hexagonal CaY2Ag6 (P6/mmm, No. 191) was studied in r2SCAN, where its elastic constant (C11) equals 115 GPa, its elastic constant (C12) equals 88.6 GPa, its elastic constant (C13) equals 38.7 GPa, its elastic constant (C33) equals 70.6 GPa and its elastic constant (C44) equals 19.1 GPa.
orthorhombic TiTa2Sb (Ama2, No. 40) was studied in r2SCAN, where its elastic constant (C11) equals 293 GPa, its elastic constant (C12) equals 122 GPa, its elastic constant (C13) equals 127 GPa, its elastic constant (C22) equals 242 GPa, its elastic constant (C23) equals 140 GPa and its elastic constant (C33) equals 239 GPa.
ScVAl (Imma) was studied in r2SCAN, where its elastic constant (C44) equals 77.0 GPa, its elastic constant (C55) equals 70.0 GPa and its elastic constant (C66) equals 51.8 GPa.
Within r2SCAN, tetragonal LaIrPdGa2 (P4/nmm, No. 129) (remark: elastically unstable) is found to have an elastic constant (C11) of 141 GPa, an elastic constant (C12) of 112 GPa, an elastic constant (C13) of 120 GPa, an elastic constant (C33) of 151 GPa, an elastic constant (C44) of 26.7 GPa and an elastic constant (C66) of -3.4 GPa.
CdZnSn2As4 (I-4) was studied in r²SCAN+rVV10, where its elastic constant (C11) equals 86.5 GPa, its elastic constant (C12) equals 48.0 GPa, its elastic constant (C13) equals 48.3 GPa, its elastic constant (C33) equals 87.4 GPa, its elastic constant (C44) equals 40.4 GPa and its elastic constant (C66) equals 39.8 GPa.
orthorhombic strontium thioaluminate (SrAl2S4) (Fddd, No. 70) was studied in r2SCAN, where its elastic constant (C11) equals 109 GPa, its elastic constant (C12) equals 23.1 GPa, its elastic constant (C13) equals 25.4 GPa, its elastic constant (C22) equals 91.1 GPa, its elastic constant (C23) equals 24.4 GPa and its elastic constant (C33) equals 59.5 GPa.
monoclinic Hg2Ge2As3P (C2, No. 5) was studied in r²SCAN+rVV10, where its elastic constant (C46) equals -0.2 GPa.
C4H16Mn2N2O14P2 (P21/c) was studied in r²SCAN+U+rVV10, where its elastic constant (C46) equals -6.9 GPa.
Within r2SCAN, orthorhombic CaFeOSe (Cmc21, No. 36) is found to have an elastic constant (C44) of 23.7 GPa, an elastic constant (C55) of 27.0 GPa and an elastic constant (C66) of 43.0 GPa.
triclinic Cr5O2(PO4)2 (P-1, No. 2) was studied in r²SCAN+U, where its elastic constant (C44) equals 60.1 GPa, its elastic constant (C55) equals 43.4 GPa, its elastic constant (C66) equals 53.1 GPa, its elastic constant (C14) equals -4.3 GPa, its elastic constant (C15) equals -28.4 GPa and its elastic constant (C16) equals 20.8 GPa.
Within r²SCAN+rVV10, ErSeI (Pmmn) is found to have an elastic constant (C11) of 65.7 GPa, an elastic constant (C12) of 16.0 GPa, an elastic constant (C13) of 8.8 GPa, an elastic constant (C22) of 108 GPa, an elastic constant (C23) of 12.8 GPa and an elastic constant (C33) of 15.5 GPa.
tetragonal CaTaVIr2 (I-4m2, No. 119) was studied in r2SCAN, where its elastic constant (C11) equals 232 GPa, its elastic constant (C12) equals 134 GPa, its elastic constant (C13) equals 121 GPa, its elastic constant (C33) equals 230 GPa, its elastic constant (C44) equals 49.6 GPa and its elastic constant (C66) equals 64.2 GPa.
Within r2SCAN, orthorhombic BiCuPtS3 (P212121, No. 19) is found to have an elastic constant (C11) of 80.9 GPa, an elastic constant (C12) of 51.8 GPa, an elastic constant (C13) of 65.1 GPa, an elastic constant (C22) of 109 GPa, an elastic constant (C23) of 60.2 GPa and an elastic constant (C33) of 115 GPa.
AlMo4S8 (F-43m) was studied in r²SCAN and HSE06, where its elastic constant (C11) equals 159 GPa, its elastic constant (C12) equals 68.1 GPa and its elastic constant (C44) equals 59.1 GPa.
Within r2SCAN, Hf3Cu4Ga2 (P-62m) is found to have an elastic constant (C11) of 224 GPa, an elastic constant (C12) of 77.3 GPa, an elastic constant (C13) of 134 GPa, an elastic constant (C33) of 179 GPa and an elastic constant (C44) of 104 GPa.
Within r2SCAN, orthorhombic TiVMo3 (Cmcm, No. 63) is found to have an elastic constant (C44) of 19.9 GPa, an elastic constant (C55) of 105 GPa and an elastic constant (C66) of 51.3 GPa.